Computed values

At the r2SCAN+rVV10 level, TiP-type HfAs (P63/mmc) shows a unit-cell volume (Z = 4) of 156.2 Å³.

At the r2SCAN+D3(BJ) level, AuPSeS (P1) shows a unit-cell volume (8 atoms) of 186.5 Å³.

According to r2SCAN meta-GGA, Zr4W3Re5 (Amm2) has a unit-cell volume (Z = 2) of 428.2 Å³.

At the revPBE level, Cu2CdSiS4 (Pmn21) shows a unit-cell volume (Z = 2) of 322.1 Å³.

At the r2SCAN meta-GGA level, CsTlF4 (Pbcm) shows a unit-cell volume of 475.0 Å³ and a number of atoms in the cell of 24.

According to r2SCAN meta-GGA, Co4Rh5Be3 (P4/mmm) has a unit-cell volume (12 atoms) of 136.7 Å³ and a volume per atom of 11.39 Å³.

According to rVV10, BSF (Amm2) has a unit-cell volume (6 atoms) of 102.9 Å³ and a volume per atom of 17.16 Å³.

At the rev-vdW-DF2 level, Bi2In2Sb2Te9 (C2/m) shows a unit-cell volume of 984.6 Å³, a number of formula units Z of 2 and a volume per atom of 32.82 Å³.

According to r2SCAN+rVV10, CrP2Se6 (R3) has a unit-cell volume (hexagonal axes, Z = 3) of 655.1 Å³.

At the r2SCAN meta-GGA level, In12Sb(PF6)11F6 (P-3m1) shows a unit-cell volume of 1458 Å³ and a number of atoms in the cell of 96.

At the DFT (PBEsol) level, In2Al2P3Sb (Amm2) shows a unit-cell volume of 397.5 Å³ and a number of formula units Z of 2.

At the r2SCAN meta-GGA level, La3Pd6Sn5 (Pmmn) shows a unit-cell volume (28 atoms) of 622.4 Å³ and a volume per atom of 22.23 Å³.

According to DFT (PBEsol), ordered Si0.5Ge0.5 (Imm2) has a unit-cell volume (16 atoms) of 340.1 Å³.

According to r2SCAN meta-GGA, CaB2C14 (Fmm2) has a unit-cell volume of 782.7 Å³ and a number of atoms in the cell of 68.

At the r2SCAN meta-GGA level, CdTiVO4 (Cm) shows a unit-cell volume (14 atoms) of 156.0 Å³.

At the optB88-vdW level, SrAgCuGe2 (I-4m2) shows a unit-cell volume (10 atoms) of 204.4 Å³.

According to PET-OMat-S (machine-learned potential), CoPt2Cu (P4/mmm) has a unit-cell volume (Z = 1) of 54.62 Å³ and a volume per atom of 13.66 Å³.

At the Stillinger-Weber (force field) level, Hg2Zn3S4Se (Imm2) shows a unit-cell volume of 447.8 Å³, a number of formula units Z of 2 and a volume per atom of 22.39 Å³.

At the r2SCAN+rVV10 level, Sr4Rh (Cmmm) shows a unit-cell volume of 440.1 Å³ and a number of formula units Z of 2.

At the r2SCAN meta-GGA level, In6P5As (Cm) shows a unit-cell volume of 627.9 Å³ and a number of atoms in the cell of 24.

At the BEEF-vdW level, Sc2TaN3O (Immm) shows a unit-cell volume (Z = 2) of 181.2 Å³.

According to r2SCAN meta-GGA, K2NiF4-type Ba2RuO4 (I4/mmm) has a unit-cell volume (14 atoms) of 214.3 Å³.

According to DFT (PBE), ScRh3B (Pm-3m) has a unit-cell volume of 69.85 Å³ and a number of formula units Z of 1.

According to SevenNet-0 (machine-learned potential), CdGe2O5 (C2/c) has a unit-cell volume of 380.8 Å³, a number of atoms in the cell of 32 and a volume per atom of 11.90 Å³.